r²SCAN run on Al7Ag2Sr3 (R-3m) finished: hyperbolic window width = 0.00 eV, mean interband ε″ (800–2500 nm) = 36